Calculations on BaPtPuO6 (P-31c) with r2SCAN yield a net spin moment of 0.22 μB/atom.
With PET-OMAD-S (machine-learned potential), we obtain for La2PtGa3 (Imm2) a V/N of 22.7 Å3/atom.
With r²SCAN+rVV10 with HSE06 band edges, we obtain for a Fm-3m Au (111)/F-43m YNiSb (110) Schottky contact (remark: this method failed a lab check: a barrier's change between two metals on one substrate) a Schottky barrier to the conduction band of 0.223 eV and a Schottky barrier to the valence band of 0.178 eV.
Calculations on glassy 54ZnO–30GeO2–16WO3 (mol%) with r²SCAN+rVV10 (remark: a learned potential made the glass; this method failed its lab check; its conductivities tend to be low) yield an AF thermal conductivity at 300 K of 0.608 W/m·K and a thermal diffusivity α at 300 K of 0.256 mm²/s.
With PET-MAD-S 1.6 (machine-learned potential), we obtain for Sn2O (P-3m1) (remark: without LO-TO splitting) a highest Γ-point phonon frequency of 158 cm⁻¹.
Calculations on TiP2O6F2 (P-3) (at 300 K) with r²SCAN+rVV10 yield a lattice thermal conductivity of 3.7 W/m·K, an isotopically pure κ_ph of 3.7 W/m·K, a κ_ph with boundary scattering for 100 nm grains of 2.8 W/m·K, a phonon thermal diffusivity of 1.8 mm²/s, an isochoric volumetric heat capacity of 2.11 MJ/(m³ K) and a heat-capacity-weighted anharmonic linewidth (% of frequency) of 3.0.
With HSE06, we obtain for V_{Ti} in Mg2Ti3O8 (P63mc) an acceptor level (−1/0) above E_v of 1.77 eV and an acceptor level (−1/0) below E_c of 2.62 eV.
With HISS, we obtain for GdCuMnGe2 (I-4m2) a V/N of 18.2 Å3/atom.
Calculations on Fe4Co (R-3m) with r²SCAN + spin-orbit coupling yield a spin magnetisation of 2.52 T.
With r²SCAN + spin-orbit coupling, we obtain for NbFeCoIr (Pmmm) a spin magnetisation of 0.60 T.
With HSE06 + spin-orbit coupling, we obtain for p-type transport in CaNbO2N (Pmc21) a (S²σ/τ)_max at T = 300 K of 15 ×10¹⁰ W/(m K² s), a (S²σ/τ)_max at T = 600 K of 36 ×10¹⁰ W/(m K² s) and a (S²σ/τ)_max at T = 900 K of 51 ×10¹⁰ W/(m K² s).
Calculations on UCoAl4 (P-62m) with r2SCAN yield an optical dielectric constant (real part, 633 nm) of -0.95 and an imaginary relative permittivity (2nk) at 633 nm of 26.
Calculations on CaInUCl6 (P-31c) with r²SCAN+U yield a modulus of the indium nuclear quadrupole coupling e²Qq/h of 3.94 MHz, a maximum indium nuclear quadrupole resonance (NQR) frequency of 0.657 MHz, a V_zz at the Cl nucleus of -3.59 ×10²¹ V/m², a quadrupole asymmetry parameter for chlorine of 0.34, a modulus of the chlorine nuclear quadrupole coupling e²Qq/h of 7.10 MHz and a maximum chlorine nuclear quadrupole resonance (NQR) frequency of 3.62 MHz.
With HSE06, we obtain for O_{N} in glassy Hf18.18Si18.18O45.45N18.18 (mean over sites) (remark: this method failed its lab check in oxides; a learned potential made the glass; the carrier often lies away from the defect) a donor level (0/+1) above E_v of 3.57 eV, a donor level (0/+1) below E_c of 0.82 eV, an acceptor level (−1/0) above E_v of 3.64 eV and an acceptor level (−1/0) below E_c of 0.74 eV.
Calculations on a film of Ibam SiSe2 (100) on Pnma LaInO3 (110) with r²SCAN+rVV10 yield an interfacial work of separation of 0.22 J m⁻², a shortest interatomic distance across the interface of 2.60 Å and an interface dipole of 0.29 eV.
With r2SCAN, we obtain for Sc2S3 (Fddd) a distance to the convex hull of 0.0 meV atom⁻¹, a cohesive energy of 5.58 eV per atom and a volumetric mass density of 2.89 g/cc. In the lab, it shows a cohesive energy of 5.71 eV per atom (heats of formation) and a density of 2.91 g/cm³.
With r²SCAN+rVV10 with HSE06 band edges, we obtain for O_{F} in C15H13F (Cc) (remark: further charges may be stable) a ZPL for capture of a valence-band hole (initial charge state -1) of 2.50 eV, a reorganization energy for hole capture by the q = -1 defect of 0.20 eV, a mean phonon energy of the q → q + 1 hole-capture transition with q = -1 of 122 meV, an emission maximum assuming radiative hole capture by a center of charge -1 of 2.31 eV and a free-to-bound emission linewidth at 300 K (hole capture in charge state -1) of 0.37 eV.
Calculations on MgV(CO3)2 (R-3) (at 300 K) with r²SCAN+U yield an a-axis phonon thermal conductivity κ_ph of 19 W/m·K, a lattice thermal conductivity κ_l in the b direction of 19 W/m·K and a lattice thermal conductivity κ_l in the c direction of 15 W/m·K.
With revTPSS, we obtain for Ga2Al4N5P (P3m1) a near-Fermi-level density of states (DOS, window half-width ≈ 0.4 eV) of 0.067 states/eV per atom.
Calculations on Ca2HfTiO6 (P4/mbm) with PBEsol (remark: doubtful) yield an electron effective mass of 0.72 m₀.
With r²SCAN+rVV10, we obtain for C3H9N3O3 (P-1) an effective electron mass along a direction 24° from [010] of 4.0 m₀, a m_e* (23° from [101]) of 6.1 m₀ and a m_e* (22° from [11−1]) of 9.0 m₀.
With PBEsol+SOC, we obtain for Li_{W}× in FrLiWO4 (I-4) (28-atom cell) (remark: doubtful: the cell's symmetry or starting geometry may have kept it from a lower structure) a net spin magnetic moment per cell of 4.993 μB, a largest on-site spin moment of 0.995 μB and a maximum absolute local orbital moment of 0.015 μB.
Calculations on RbPdI2Br6 (P1) with r²SCAN+rVV10 yield a distance to the convex hull of 103 meV atom⁻¹, a cohesive energy of 2.21 eV per atom, a volumetric mass density of 4.22 g/cc and a SOC-corrected formation energy of -0.508 eV per atom.
With r2SCAN, we obtain for V_{Ga}× in BaGa2Se3S (Ama2) a change in total supercell magnetisation on introducing a vacancy of 1 μB.